First-principles data

BaSrMg$_{4}$ intermetallic (F$\bar{4}$3m, #216) / DFT (r2SCAN) / ρ(300 K) 37.7 uOhm cm
Ti3SiO (Cmcm) / DFT (PBEsol) / ρ(300 K) 35.4 uOhm cm
Pd5ZnP (P4/mmm) / DFT (PBEsol) / ρ(300 K) 13.4 uOhm cm
yttrium nickel silicide Y$_{2}$Ni$_{2}$Si (Immm, #71) / DFT (r2SCAN) / ρ(300 K) 43.5 uOhm cm